Q: What does r2SCAN give for the 57Fe Mössbauer spectrum of Mg$_{3}$FeAl$_{9}$Si$_{5}$ in P$\bar{6}$2m?
A: The δ(Fe) relative to α-Fe is 0.00 mm/s, the nuclear quadrupole splitting of Fe is 0.12 mm/s, the electric field gradient V$_{zz}$ at Fe is 0.71 ×10²¹ V/m² and the quadrupole asymmetry parameter for iron is 0.00.

Q: What does r2SCAN give for the 57Fe Mössbauer spectrum of HfFeCoSi$_{2}$ in I$\bar{4}$m2?
A: The δ(Fe) relative to α-Fe is 0.07 mm/s, the nuclear quadrupole splitting of Fe is 0.11 mm/s, the electric field gradient V$_{zz}$ at Fe is 0.68 ×10²¹ V/m² and the quadrupole asymmetry parameter for iron is 0.00.

Q: What does r2SCAN+rVV10 give for the 57Fe Mössbauer spectrum of C$_{9}$H$_{16}$BF$_{4}$FeN$_{5}$O$_{3}$ in Cc?
A: The δ(Fe) relative to α-Fe is -0.24 mm/s, the nuclear quadrupole splitting of Fe is -0.22 mm/s, the electric field gradient V$_{zz}$ at Fe is -1.24 ×10²¹ V/m² and the quadrupole asymmetry parameter for iron is 0.66.

Task: estimate the r2SCAN result for the 57Fe Mössbauer spectrum of HfFe$_{2}$Al$_{10}$ in Cmcm.
Answer: δ(Fe) relative to α-Fe 0.23 mm/s, nuclear quadrupole splitting of Fe 0.34 mm/s, electric field gradient V$_{zz}$ at Fe 2.00 ×10²¹ V/m² and quadrupole asymmetry parameter for iron 0.25